Task: estimate the DFT-r2SCAN result for NbPt14Zn (space group P4/mmm).
Answer: average interband ε₂ between 800 and 2500 nm 68

Task: estimate the DFT-r2SCAN result for AgGa2Al5 (space group I4/mmm).
Answer: average interband ε₂ between 800 and 2500 nm 103

Task: estimate the DFT-r2SCAN result for NbHfGe (space group #62).
Answer: average interband ε₂ between 800 and 2500 nm 37

Task: estimate the DFT-r2SCAN result for BaPdGe3 (space group I4mm).
Answer: average interband ε₂ between 800 and 2500 nm 28

Q: What does DFT-r2SCAN give for ordered Hf0.5Zr0.5Ni2In (space group #187)?
A: The average interband ε₂ between 800 and 2500 nm is 26.

Q: What does DFT-r2SCAN give for La2Ga3Ge (space group P-6m2)?
A: The average interband ε₂ between 800 and 2500 nm is 17.

Q: What does DFT-r2SCAN give for Al9Pt3Y (space group #155)?
A: The average interband ε₂ between 800 and 2500 nm is 13.

Q: What does DFT-r2SCAN give for ordered Y3CTe0.5Se1.5 (space group #12)?
A: The average interband ε₂ between 800 and 2500 nm is 7.6.

Task: estimate the r2SCAN+rVV10 result for Y4GaSbTe2 (space group P2/m).
Answer: average interband ε₂ between 800 and 2500 nm 18

Q: What does DFT-r2SCAN give for Sn2ZnPt2RhY3 (space group #38)?
A: The average interband ε₂ between 800 and 2500 nm is 23.

Q: What does DFT-r2SCAN give for MgMo2Ir3 (space group P4/mmm)?
A: The average interband ε₂ between 800 and 2500 nm is 37.

Q: What does DFT-r2SCAN give for SnZn2Rh4Ti (space group #123)?
A: The average interband ε₂ between 800 and 2500 nm is 20.

Task: estimate the DFT-r2SCAN result for IrNiMoV (space group #47).
Answer: average interband ε₂ between 800 and 2500 nm 51

Q: What does DFT-r2SCAN give for La3Rh2Sn7 (space group Cmmm)?
A: The average interband ε₂ between 800 and 2500 nm is 28.

Task: estimate the DFT-r2SCAN result for NbHf2Ge (space group #123).
Answer: average interband ε₂ between 800 and 2500 nm 34

Task: estimate the r2SCAN+rVV10 result for BiLa4SbS2 (space group #10).
Answer: average interband ε₂ between 800 and 2500 nm 8.5

Q: What does DFT-r2SCAN give for Sr2IrAl3 (space group P63/mmc)?
A: The average interband ε₂ between 800 and 2500 nm is 24.

Q: What does DFT-r2SCAN give for CuEuSb (space group #194)?
A: The average interband ε₂ between 800 and 2500 nm is 6.8.

Task: estimate the DFT-r2SCAN result for Ga3Ni2Sc2 (space group #12).
Answer: average interband ε₂ between 800 and 2500 nm 36

Task: estimate the DFT-r2SCAN result for Ta4SiC2As (space group #187).
Answer: average interband ε₂ between 800 and 2500 nm 32